DFT results

Compound & Space group & System & Theory & Result \\
\hline
hexagonal AgMgEr & P-62m, No. 189 & - & r²SCAN with the coupling to phonons & r2SCAN electronic specific heat coefficient γ, including any spin-orbit correction 7.74 mJ/(mol K²) \\
GaAl4B6 & R-3m & spin-orbit: if heavy & r²SCAN with the coupling to phonons & r2SCAN electronic specific heat coefficient γ, including any spin-orbit correction 8.28 mJ/(mol K²) \\
CaRhGe & P4/nmm & spin-orbit: if heavy & r²SCAN with the coupling to phonons & r2SCAN electronic specific heat coefficient γ, including any spin-orbit correction 4.38 mJ/(mol K²) \\
orthorhombic Zr2B3 & Cmcm, No. 63 & - & r²SCAN with the coupling to phonons & r2SCAN electronic specific heat coefficient γ, including any spin-orbit correction 5.31 mJ/(mol K²) \\
tetragonal Nb4ScC4N & I4/mmm, No. 139 & spin-orbit: if heavy & r²SCAN with the coupling to phonons & r2SCAN electronic specific heat coefficient γ, including any spin-orbit correction 14.35 mJ/(mol K²) \\
orthorhombic Nb2BN & Cmcm, No. 63 & spin-orbit: if heavy & r²SCAN with the coupling to phonons & r2SCAN electronic specific heat coefficient γ, including any spin-orbit correction 4.22 mJ/(mol K²) \\
Th2Sb3Se & P4mm & - & Eliashberg theory (on r²SCAN's linear response, with PBEsol's spin-orbit correction) & r2SCAN electronic specific heat coefficient γ, including any spin-orbit correction 4.04 mJ/(mol K²); anisotropic Eliashberg T_c (r2SCAN, with any spin-orbit correction) 0.0 K; total EPC strength 0.25; superconducting T_c within the isotropic approximation to Eliashberg theory 0.0 K; λ × mean-squared phonon energy from r2SCAN (SOC correction included, if any) 45 meV²; logarithmic average phonon frequency ω_log in r2SCAN, including any spin-orbit correction 11.9 meV \\
orthorhombic Sc3Sb2Se & Immm, No. 71 & - & Eliashberg theory (on r²SCAN's linear response, with PBEsol's spin-orbit correction) & r2SCAN electronic specific heat coefficient γ, including any spin-orbit correction 6.28 mJ/(mol K²); anisotropic Eliashberg T_c (r2SCAN, with any spin-orbit correction) 0.0 K; λ_ep (r2SCAN, with any SOC correction) 0.23; isotropic Eliashberg T_c (r2SCAN, SOC-corrected where applicable) 0.0 K; λ⟨ω²⟩ 98.6 meV²; logarithmic average phonon frequency ω_log in r2SCAN, including any spin-orbit correction 18.2 meV \\
MgAgIn14 & P4/mmm & - & r²SCAN with the coupling to phonons & r2SCAN electronic specific heat coefficient γ, including any spin-orbit correction 28.03 mJ/(mol K²) \\
tetragonal AlCuLi2Si2 & P-4m2, No. 115 & spin-orbit: if heavy & r²SCAN with the coupling to phonons & r2SCAN electronic specific heat coefficient γ, including any spin-orbit correction 5.72 mJ/(mol K²) \\
tetragonal MoZrN & P4/nmm, No. 129 & - & r²SCAN with the coupling to phonons & r2SCAN electronic specific heat coefficient γ, including any spin-orbit correction 4.38 mJ/(mol K²) \\
cubic Al3RuSc4 & Im-3m, No. 229 & spin-orbit: if heavy & r²SCAN with the coupling to phonons & r2SCAN electronic specific heat coefficient γ, including any spin-orbit correction 38.31 mJ/(mol K²) \\